Compound & Symmetry & System & Functional & Remark & Magnetic moment [μB per atom] & experiment \\
\hline
Sr4InP & C2/c & - & r2SCAN & - & 0.00 & - \\
Au5Mg4Ti & Pmmm, orthorhombic & - & r2SCAN & - & 0.00 & - \\
Ta2CTe2 & P-3m1 & - & rev-vdW-DF2 & - & 0.00 & - \\
Mo2O6Sn & P2_1, monoclinic & - & r2SCAN & - & 0.00 & - \\
Ag2AlGaSe4 & I-4, tetragonal & - & HSEsol & - & 0.00 & - \\
Ba2O6TiZr & Fm-3m, cubic & - & B3LYP & - & 0.00 & - \\
Br6LiMn2Na & R3, rhombohedral & - & r²SCAN+U+rVV10 & - & 0.00 & - \\
Ag3Sb4V2 & P6_3/mmc, hexagonal & - & r2SCAN & - & 0.00 & - \\
trirutile CoO6Ta2 & - & - & PBE+D3 & D3 may have made this false; in its own antiferromagnetic order & 0.00 & - \\
InMn8Nb3 & Cm, monoclinic & - & r2SCAN & - & 0.00 & - \\
Li3Mn2ScSe6 & C2/m, monoclinic & - & r2SCAN & - & 0.67 & - \\
LiRaFeF6 & P312 & - & r²SCAN+U & - & 0.00 & - \\
Ni2Cu3 & R-3m & - & TM & - & 0.09 & - \\
CaNiO6Te & P312, trigonal & - & r²SCAN+U & - & 0.00 & - \\
RbAuUSe2S & C2/m & - & r²SCAN+rVV10 & - & 0.00 & - \\
IrMnSn & F-43m, cubic & - & vdW-DF3-opt2 & in its own antiferromagnetic order & 0.00 & - \\
Cs2Li2NpTe4 & C2/m, monoclinic & - & r²SCAN+rVV10 & - & 0.00 & - \\
SrLa2MgN & P4/mmm & - & r²SCAN+rVV10 & - & 0.00 & - \\
Fe2Mo3O12 & Pbcn & - & r²SCAN+U & - & 0.00 & - \\
Ga3Nb5 & I4/mcm, tetragonal & - & r2SCAN & - & 0.00 & - \\
Nb2NiO6 & P4_2/mnm, tetragonal & - & r²SCAN+U & - & 0.00 & - \\
BiS2Sc4 & R-3m, rhombohedral & - & r2SCAN & - & 0.00 & - \\
CaGe2NbO7 & C2 & - & r2SCAN & - & 0.09 & - \\
MnCo2Sn & Fm-3m & -3% uniaxial strain along [110] & LDA & - & 1.25 & unstrained MnCo2Sn (Fm-3m): saturation moment per atom = 1.27 μB \\
Li2MnSiO4 & Pc & - & r²SCAN+U & - & 0.00 & - \\
KBeSb & P63/mmc & - & HSE06 & - & 0.00 & - \\
Li2CdGeS4 & Pmn21 & - & r²SCANh & - & 0.00 & - \\
Ba2CuTaO6 & Fm-3m & - & r2SCAN & - & 0.00 & - \\
Ce2In8Pd & P4/mmm, tetragonal & +3% axial strain in the [100] direction & PBEsol & - & 0.11 & - \\
O12Pb2PdSn3 & Cmmm, orthorhombic & - & r²SCAN+rVV10 & - & 0.00 & - \\
La3Sn & Pm-3m, cubic & - & r²SCAN+rVV10 & the magnetic order is undecided & 0.15 & - \\
FeNi2Pt2Si2 & C2/m, monoclinic & all spins aligned parallel & LDA & - & 0.24 & - \\